First-principles data

## monoclinic HfO2 (space group P21/c), Ba on Hf's site next to Ti on Hf's site
PBE0 results
remark: the host may rearrange around Ba_Hf–Ti_Hf(0); the host may rearrange around Ba_Hf(0)
binding energy Eb for Ba_Hf (q = 0) + Ti_Hf (q = 0) -> (Ba_Hf–Ti_Hf) (q = 0) (> 0 is attractive): 1.06 eV